* K₃Cu₂CrCl₉ [No. 12]: r²SCAN+U magnetic moment 4.00 μB per formula unit
* Mo₂IrCo₅ [No. 38]: revTPSS (remark: other calculations of this phase find no net moment) magnetic moment 2.57 μB per formula unit
* Fe₂Co [No. 12]: LDA magnetic moment 6.7 μB per formula unit
* BaCo4InO7 [Cmc21]: PBE+U (remark: another spin order may be lower) magnetic moment 1.00 μB per formula unit
* BaScCoF7 [C2/c]: r2SCAN (remark: another spin order may be lower) magnetic moment 3.0 μB per formula unit
* Rb₂PtSe₂ [No. 71]: PBE magnetic moment 0.00 μB per formula unit
* Na₃Gd₂Ir₂O₈ [No. 3]: r2SCAN magnetic moment 1.00 μB per formula unit
* half-Heusler MgNiSb: HSE06 magnetic moment 0.00 μB per formula unit
* TaNbS₂Cl₂ [No. 156]: vdW-DF-cx magnetic moment 0.00 μB per formula unit
* BaLuCdPSe2 [Cmcm]: r²SCAN+rVV10 magnetic moment 0.00 μB per formula unit
* Lu₂CdO₄ [No. 227]: HSE06 magnetic moment 0.00 μB per formula unit
* K₂MoO₃(SO₄) [No. 9]: r2SCAN magnetic moment 0.00 μB per formula unit
* FeO(OH) [No. 87]: PBE magnetic moment 0.00 μB per formula unit
* Th₂N₂SeBr [No. 64]: r2SCAN magnetic moment 0.00 μB per formula unit
* FeRh₃Sb₈ [No. 10]: r2SCAN magnetic moment 0.00 μB per formula unit
* Li₂BiTaO₆ [No. 7]: r²SCAN+rVV10 magnetic moment 0.00 μB per formula unit
* Tl₂Re₃S₆ [No. 15]: r²SCAN+rVV10 magnetic moment 0.00 μB per formula unit
* ReAlSi [No. 63]: r2SCAN magnetic moment 0.00 μB per formula unit
* Fe₂PtPd [No. 47]: PBEsol (remark: another spin order may be lower) magnetic moment 6.46 μB per formula unit
* CaMnBi2 [P4/nmm]: PBE magnetic moment 0.00 μB per formula unit
* KGeVS₃ [No. 11]: r2SCAN magnetic moment 2.00 μB per formula unit
* CrMnRu₂ [No. 12]: PBEsol (remark: another spin order may be lower) magnetic moment 4.81 μB per formula unit
* MnCoP [No. 62]: WC magnetic moment 3.00 μB per formula unit
* CuFeMo₂O₈ [No. 15]: r²SCAN+U (remark: the magnetic order is undecided) magnetic moment 5.00 μB per formula unit